Task: estimate the r2SCAN meta-GGA result for orthorhombic OsSi2 (Cmce, no. 64).
Answer: density ρ 9.66 g cm⁻³, signed distance to the hull of all other phases (positive above) -105 meV atom⁻¹ and E_coh per atom 6.30 eV atom⁻¹
As measured, OsSi2 (Cmce) has a density of 9.66 g/cm³ (orthorhombic).

Task: estimate the r²SCAN+rVV10 result for monoclinic Y2SnTe4 (C2/m, no. 12) (at 300 kelvin).
Answer: cubic force at classical thermal amplitudes (% of harmonic) 22, percent 4-phonon contribution to τ⁻¹ of heat-carrying phonons 8 and 100 × κ_C/(κ_P + κ_C) 10

Task: estimate the r2SCAN meta-GGA result for tetragonal Fe2PtCu (P4/mmm, no. 123).
Answer: D(E_F) 0.53 per eV per atom

Task: estimate the r²SCAN+rVV10 result for C2/m CuAl(10-1)/Cmc21 Cs2S3(110) (remark: this method failed a lab check: work of separation).
Answer: work of separation per unit area 0.85 J/m^2

Task: estimate the r²SCAN+rVV10 with HSE06 band edges result for the H interstitial (H_i) in tetragonal CsAg5Te3 (P42/mnm, no. 136).
Answer: (1+/0) level relative to the valence band maximum 0.51 eV and (1+/0) level's depth below the conduction band minimum 0.01 eV

Q: What does r²SCAN+rVV10 give for tetragonal LaOF (P4/nmm, no. 129)?
A: The shear modulus μ is 59 GPa and the modulus of elasticity is 154 GPa.

Task: estimate the DFT (PBEsol) result for monoclinic NaLa2TlSe4 (P2/m, no. 10).
Answer: E_form -1.54 eV atom⁻¹

Q: What does r2SCAN meta-GGA give for Sr3Ag2In9 (Immm)?
A: The stiffness coefficient c44 is 33.8 GPa, the stiffness coefficient c55 is 21.9 GPa and the stiffness coefficient c66 is 35.3 GPa.

Task: estimate the r2SCAN meta-GGA result for hexagonal Ag2AuV3S6 (P-62m, no. 189).
Answer: silver 4d occupation number per atom 9.8, DOS-weighted average of E − E_F over occupied Ag 4d states -4.67 eV, gold 5d occupation number per atom 9.6, DOS-weighted average of E − E_F over occupied Au 5d states -4.44 eV, vanadium 3d occupation number per atom 3.9 and DOS-weighted average of E − E_F over occupied V 3d states -2.44 eV

Q: What does r2SCAN meta-GGA give for a (110)-oriented surface of orthorhombic Y2Co2In (Cmmm, no. 65) (Y-terminated, with Co beneath)?
A: The magnetization integrated within the sphere around each topmost Co atom is 1.73 μ_B.

Task: estimate the r2SCAN meta-GGA result for ScRuPdAl (F-43m).
Answer: imaginary dielectric function ε_2 (interband only) at 3 eV 12 and imaginary dielectric function ε_2 (interband only) at 5 eV 13

Task: estimate the r²SCAN shifted to the HSE06 gap result for monoclinic EuTiO3Br (C2/m, no. 12).
Answer: calculated excess of the optical onset over the energy gap 0.02 eV, direct optical absorption onset E_onset at 10 μm⁻¹ 2.76 eV, linear absorption coefficient (direct transitions, 589 nm) 0.00 per μm and ideal PCE at 0.5 μm absorber thickness (direct transitions only) 10.1 %

Q: What does r²SCAN+rVV10 give for monoclinic CH2ClHgN5 (P21/c, no. 14)?
A: The shear modulus μ is 14.2 GPa, the modulus of elasticity is 38.1 GPa, the Poisson's ratio is 0.34, the density ρ is 4.44 g cm⁻³, the bulk modulus under hydrostatic loading is 31.4 GPa and the elastic anisotropy (universal index) is 4.1.

Task: estimate the PBE0 result for the complex formed by an Al dopant on a Hf site and a C dopant on an O site (AlHf–CO) in HfZrO4 (Pc, no. 7) (modeled as an ordered alloy).
Answer: pairing energy ((Al_Hf–C_O)[0] from Al_Hf[1−] + C_O[1+], positive if bound) 1.37 eV and pairing energy ((Al_Hf–C_O)[3−] from Al_Hf[1−] + C_O[2−], positive if bound) -0.27 eV

Q: What does r²SCAN+rVV10 give for Ga3Al5PAs7 (R3m)?
A: The calculated bandgap energy is 1.57 eV.

Q: What does HSE06 hybrid DFT give for rhombohedral InAl4N2P3 (R3m, no. 160) (+3% biaxial strain parallel to (10-10), zero out-of-plane strain)?
A: The calculated lowest direct bandgap is 0.231 eV, the strain energy is 24.48 meV atom⁻¹ and the mean in-plane stress (negative in compression) is 7.111 GPa.